DFT results

Formula & Space group & Method & Result \\
\hline
FeCo2Pd & P3m1 & PBEsol & volume of the conventional unit cell (4 atoms) 47.48 Å³; volume per atom 11.87 Å³ \\
bismuth tantalate & No. 2 & HSE06 & volume of the conventional unit cell 327.8 Å³; number of atoms in the cell 24; volume per atom 13.66 Å³ \\